compound, symmetry, method, heat of formation [eV/atom]
In6P2As3Sb, Pmm2, PET-OMAD-S+D3(BJ) (machine-learned potential), -0.10